First-principles data

DFT (r2SCAN) predicts that the radium iridium oxide Ra$_{3}$IrO$_{6}$ [C2/m, no. 12] has a shortest Ir–O bond length of 1.94 angstrom and a shortest Ra–O bond length of 2.63 angstrom.
hybrid DFT (HSE06) predicts that ZnO [F-43m] (+1.6% biaxial strain in the (110) plane, other dimensions held) has a calculated bandgap of 2.1 eV. Experimentally, unstrained ZnO (zinc blende, F-43m) has a band gap of 3.27 eV.
hybrid DFT (HSE06) predicts that Ga$_{6}$AlAsSb$_{6}$ [Imm2, no. 44] (under uniaxial strain of +1% in the [100] direction) has a frequency of the lowest Γ-point optical mode (negative values denote imaginary frequencies) of 41.89 cm⁻¹.
DFT (r2SCAN) gives HfRhIr$_{2}$ intermetallic [P4/mmm, no. 123] a Hf 5d contribution to N(E$_{F}$) in states per eV per Hf atom of 0.34, a Rh 4d contribution to N(E$_{F}$) in states per eV per Rh atom of 0.60 and an Ir 5d contribution to N(E$_{F}$) in states per eV per Ir atom of 0.69.
r²SCAN+U+rVV10 gives Rb$_{2}$VCl$_{4}$F [P4/mmm, no. 123] an electron effective mass along the c axis of 37 m₀.
r²SCAN with HSE06 band edges predicts that a substitutional Li impurity at the Zn site in Cu$_{4}$CdZnSn$_{2}$S$_{8}$ [P$\bar{4}$2m, no. 111] (in the growth regime where the defect forms most readily) has a defect formation energy at the valence band maximum (q = 0) of 0.73 eV and a defect formation energy at the valence band maximum (q = -1) of 0.80 eV.
N12 predicts that Cu2ZnSnS2Te2 [Fmm2] has a frequency of the lowest Γ-point optical mode (negative values denote imaginary frequencies) of 58.52 cm⁻¹.
DFT (r2SCAN) gives ErFeIr intermetallic [Imma, no. 74] (remark: 4f moments left out) a highest magnetic moment on any atom of 2.87 μB, a J$_{s}$ of 0.62 T, a magnitude of the spin polarisation of the Fermi-level density of states of 33 % and an energy by which FM order is favored over the best competing order of 9 meV per magnetic atom.
r²SCAN+rVV10 gives KNbI$_{3}$Cl$_{3}$ [R3m, no. 160] an energy above the ground-state hull of 74 meV/atom, a cohesion energy of 3.23 eV per atom, a density of 3.33 g/cc and a formation energy E$_{f}$ calculated with spin–orbit coupling (SOC) of -1.230 eV per atom.
DFT (r2SCAN) gives Li$_{2}$Ni$_{7}$Ga$_{3}$ intermetallic [Fmmm, no. 69] a r2SCAN-calculated λ × mean-squared phonon energy of 77 meV² and a r2SCAN logarithmically averaged phonon energy ħω_log of 17.1 meV.
DFT (r2SCAN) gives a neutral Ir vacancy in Ta$_{4}$Mo$_{3}$Ir intermetallic [Pmmm, no. 47] (cell size N$_{atoms}$ = 32) a DOS within ~0.4 eV of E$_{F}$ of 0.577 states/eV per atom.
r²SCAN+rVV10 gives the cesium gold plutonium selenide CsAuPuSe$_{3}$ [Cmcm, no. 63] a total magnetic moment per atom of 0.0 μB/atom.
r²SCAN+U gives the lithium magnesium chromium oxide LiMgCrO$_{4}$ [Cmcm, no. 63] an electron effective mass along the c axis of 8.6 m₀, an electron effective mass along [010] of 11 m₀ and an electron m* (∥ a) of 20 m₀.
DFT (r2SCAN) predicts that a (115) slab of cerium osmium silicide Ce$_{3}$OsSi [Fmmm, no. 69] has a work function Φ of 2.9 eV.
Meep, on r²SCAN gives the manganese boride Mn$_{5}$B$_{6}$ [Cmmm, no. 65] a dense-line contrast of the mask of 97.2 % and a best focus (BF) difference between two pitches on the photomask of 5.9 nm.
DFT (r2SCAN) gives SrAuIn5 [P4/mmm] an average net Bader charge per Sr atom of 1.25 e, an average net Bader charge per Au atom of -1.11 e and an average net Bader charge per In atom of -0.03 e.
r²SCAN+rVV10 gives a (11$\bar{2}$1) slab of Hg$_{5}$TeS$_{4}$ [P3m1, no. 156] an E$_{surf}$ of 0.3 J m-2.
DFT (r2SCAN) gives Y3Mg3Pd2Al [P-62m] an interband contribution to ε$_{2}$ at 0.5 eV of 81, an interband contribution to ε$_{2}$ at 0.75 eV of 48, an interband contribution to ε$_{2}$ at 1 eV of 31, an interband contribution to ε$_{2}$ at 1.25 eV of 27, an interband contribution to ε$_{2}$ at 1.5 eV of 22 and an interband contribution to ε$_{2}$ at 2 eV of 19.
r²SCAN+rVV10 gives non-crystalline Ta$_{0.52}$Ga$_{0.26}$Bi$_{0.22}$O$_{2.02}$ (remark: a learned potential made the glass) a harmonic lattice specific heat C$_{V}$ at 500 K of 0.351 J/(g K) and a harmonic lattice specific heat C$_{V}$ at 600 K of 0.363 J/(g K).
r²SCAN+rVV10 predicts that tetragonal perovskite TiSnO$_{3}$ has a total magnetic moment per atom of 0.0 μB/atom.
r²SCAN+U gives AlCrF6 [Fm-3m] a m*$_{DOS}$ (electrons) of 2.7 m₀, a 300 K effective density of conduction-band states N$_{C}$ of 1.1e+20 per cm³, a separation between the lowest conduction band and the next one of the same spin of 0.23 eV, a hole mass of 4.2 m₀, a hole density-of-states effective mass of 6.2 m₀ and an effective density of states in the valence band at 300 K of 3.9e+20 per cm³.
DD-RSH-CAM predicts that a substitutional Li impurity at the Zn site in yttrium zinc oxide Y$_{2}$ZnO$_{4}$ [C2/m, no. 12] (remark: further charges may be stable) has a charge-state transition level (+/−) referenced to the VBM of 1.88 eV and a charge-state transition level (+/−) under the CBM of 4.14 eV.
DFT (r2SCAN) predicts that La2Ir4Sn3Sb [P-4m2] has a bulk elastic modulus of 138 GPa.
DFT (r2SCAN) predicts that a (2$\bar{1}$$\bar{1}$1) slab of titanium nitride Ti$_{6}$N [P$\bar{3}$1m, no. 162] has a work function Φ of 3.9 eV.